Zr5NiSb3 (space group P63/mcm); r²SCAN; conventional cell volume (Z = 2): 372.2 Å³
manganese(II) selenate (MnSeO4) (space group Pnma); r²SCAN+U+rVV10; conventional cell volume (24 atoms): 318.7 Å³
NbInC2 (space group P6_3mc); PET-OMAD-S (machine-learned potential); conventional cell volume (8 atoms): 120.7 Å³; volume per atom: 15.09 Å³
TiHfGe (space group P4/nmm); GGA-PBEsol; conventional cell volume: 103.2 Å³; number of formula units Z: 2
MgLi2SiTe3Se (space group Pc); r²SCAN; conventional cell volume: 465.3 Å³; number of atoms in the cell: 16
Cu2GeS3 (space group Imm2); LDA; conventional cell volume (Z = 2): 208.7 Å³
Zn5CoZr (space group P4/mmm); r²SCAN; conventional cell volume: 109.1 Å³; number of atoms in the cell: 7
LiRu3Al4 (space group Pmmm); r²SCAN; conventional cell volume (Z = 1): 107.4 Å³; volume per atom: 13.43 Å³
silicon(IV) oxide (SiO2) (space group I-4m2); GGA-PBEsol; conventional cell volume (30 atoms): 634.7 Å³
Sn4AuPt3Ba2 (space group P-4m2); GGA-PBEsol; conventional cell volume (10 atoms): 240.4 Å³
Ca2Ge4Se3S3 (space group P2/m); r²SCAN; conventional cell volume: 271.5 Å³; number of atoms in the cell: 12
Ru6GeAs (space group R-3m); LDA; conventional cell volume (hexagonal axes): 326.6 Å³; number of formula units Z: 3
SnMoTi (space group P6_3/mmc); r²SCAN; conventional cell volume: 107.6 Å³; number of formula units Z: 2
bcc elemental rubidium; GGA-PBE; conventional cell volume: 182.6 Å³; number of atoms in the cell: 2
GeTaCSn (space group Pmm2); GGA-PBE; conventional cell volume (Z = 1): 80.15 Å³; volume per atom: 20.04 Å³
Sr3CaAu2P2 (space group Cm); r²SCAN; conventional cell volume: 489.5 Å³; number of atoms in the cell: 16
CaCuN (space group P42/mmc); r²SCAN; conventional cell volume: 90.66 Å³; number of atoms in the cell: 6; volume per atom: 15.11 Å³
Pt12Pd3Fe (space group P4/mmm); r²SCAN; conventional cell volume (Z = 1): 240.8 Å³
Sn3La5 (space group P6_3/mcm); GGA-PBE; conventional cell volume (16 atoms): 551.7 Å³
ZrCO4 (space group I4_1/amd); GGA-PBEsol; conventional cell volume (24 atoms): 224.1 Å³
AuCu2Li (space group I-4m2); WC; conventional cell volume (8 atoms): 103.8 Å³; volume per atom: 12.97 Å³
CdMgS2 (space group Pmn21); r²SCAN; conventional cell volume (8 atoms): 191.8 Å³
TiV2CrN4 (space group Cmmm); GGA-PBEsol (remark: doubtful); conventional cell volume (16 atoms): 138.4 Å³
TiOSe (space group F-43m); GGA-PBEsol; conventional cell volume: 181.3 Å³; number of atoms in the cell: 12